Simulation summary

We ran AMSET without the carriers' screening of phonons (r2SCAN's bands fitted to HSE06's, with spin-orbit coupling) on chalcopyrite MgSnAs2 and found that its mobility of holes at 600 K by AMSET is 43 cm²/(V s), its peak power factor with holes at 600 K by AMSET is 23.4 μW/(cm K²), its Seebeck coefficient with 10¹⁹ holes per cm³ at 600 K by AMSET is 392 μV/K, its peak figure of merit with holes at 600 K for an assumed lattice is 0.76, its mobility of holes at 600 K by AMSET along the second-best axis is 41 cm²/(V s) and its rate at which polar phonons scatter holes in the pure crystal at 600 K is 59.6 per ps.
When Ca3Pt2Si4 (space group C2/m, No. 12) is calculated with r²SCAN, the absorption of a small sphere in water (400 to 700 nm) is 19 μm²/μm³ and the absorption of a small sphere in water (700 to 1350 nm) is 7.1 μm²/μm³.
We ran HSE06 on TlUCl4 (space group C2/c, No. 15) and found that its sizes of the largest moments within atomic spheres (U) is 2.59 μB.
When Cs2SbCl6 (space group I41/amd, No. 141) is calculated with a fit to the RPA's screening (on r2SCAN's bands), the inverse range of the screening is 1.15 Å⁻¹.
When ScZr2N (space group Cmmm, No. 65) is calculated with PBEsol (remark: without LO-TO splitting), the highest zone-center phonon frequency is 595 cm-1.
When TaNi3Pd3Al (space group Fmm2, No. 42) is calculated with SOGGA, the density of states within about 0.4 eV of the Fermi level is 0.309 states/eV per atom.
When C15H15AsMoO3Si (space group P-1, No. 2) is calculated with r2SCAN+rVV10 shifted to the HSE06 gap, the refractive index at long wavelengths is 1.98, the electronic permittivity is 3.93, the refractive index at 589 nm is 2.10, the birefringence at long wavelengths is 0.112, the birefringence at 589 nm is 0.123 and the onset of direct absorption at 1 per μm is 2.74 eV.
When KBeP3O9 (space group P212121, No. 19) is calculated with r²SCAN, the bulk modulus is 36 GPa.
We ran r²SCAN on Ga2GeS (space group I-42d) (at 600 K) and found that its lattice thermal conductivity within one 100 nm grain (a) is 2.8 W/(m K), its lattice thermal conductivity within one 100 nm grain (b) is 2.8 W/(m K) and its lattice thermal conductivity within one 100 nm grain (c) is 2.7 W/(m K).
When CmIn (space group P4/mmm, No. 123) is calculated with r²SCAN, the width of hyperbolic range is 0.00 eV and the mean interband ε2 from 800 to 2500 nm is 28.
We ran r²SCAN on ScCuAg2 (space group I-4m2, No. 119) and found that its mean Bader basin volume (Sc) is 10.9 Å³, its mean Bader basin volume (Cu) is 16.3 Å³ and its mean Bader basin volume (Ag) is 19.8 Å³.
We ran rVV10 on W2Mo2SSe7 (space group P3m1) and found that its volume is 21.0 Å³/atom.
When Sb vacancy in zinc-blende GaSb (space group F-43m) is calculated with HSE06 (remark: v_Sb can rearrange into a lower defect; shallow levels aren't counted), the highest stable charge is 1 e.
When CoC4O4·4H2O (space group C2/c, No. 15) is calculated with r2SCAN+U+rVV10, the field gradient Vzz (Co) is 10.5 ×10²¹ V/m², the field gradient's asymmetry (Co) is 0.60, the quadrupole coupling size (Co) is 107 MHz and the highest NQR line (Co) is 22.1 MHz.
When Zr6Rh5Au (space group Immm) is calculated with r²SCAN, the plasma frequency is 4.66 eV, the rms Fermi velocity is 4.16 ×10⁵ m/s, the resistivity times mean free path is 10.1 ×10⁻¹⁶ Ω m², the lowest plasma frequency is 4.12 eV, the highest plasma frequency is 5.54 eV and the resistivity times mean free path along best axis is 7.17 ×10⁻¹⁶ Ω m².
We ran r²SCAN on Al6As5Sb (space group P3m1, No. 156) (biaxially strained by +3% in the (0001) plane) and found that its strain normal to the (0001) plane is -1.368 %.
When LaPtSbO6 (space group P312) is calculated with r²SCAN, the energy above hull is 0.0 meV/atom, the cohesive energy is 5.20 eV/atom, the density is 7.30 g/cm³ and the formation energy with spin-orbit coupling is -1.966 eV/atom.
When La4Ir2Se (space group R-3m, No. 166) is calculated with r2SCAN+rVV10, the wavelength (dip in reflectance) is 540 nm and the reflectance (dip in reflectance) is 27 %.
We ran r2SCAN+rVV10 with HSE06 band edges on Se vacancy in YScSe3 (space group C2/m) (site 4i at 0.25 0 0.74, in the growth that favours it most) (remark: further charges may be stable) and found that its formation energy with Fermi level in mid gap is 1.24 eV.
We ran r²SCAN on HgMoO4 (space group C2/c, No. 15) and found that its formation energy is -1.58 eV/atom.
When MnScF7 (space group P21, No. 4) is calculated with r2SCAN+U, the mean Bader basin volume (Mn) is 6.2 Å³, the mean Bader basin volume (Sc) is 8.2 Å³ and the mean Bader basin volume (F) is 13.1 Å³.
We ran HSE06 on In2Al3As3P2 (space group R3m, No. 160) (biaxially strained by +0.5% in the (0001) plane) and found that its calculated band gap is 2.15 eV.
When triclinic Te3SeO8 (001) covered by trigonal Ag2F (01-11) is calculated with r2SCAN+rVV10, the shortest distance across is 2.45 Å and the interface dipole is 0.57 eV.
When NiPd4In (space group Cmmm, No. 65) (at a pressure of 6 GPa) is calculated with HISS (remark: doubtful: it relaxed to a cell whose proportions differ from the given one's by over 8%), the net magnetic moment is 0.17 μB/atom.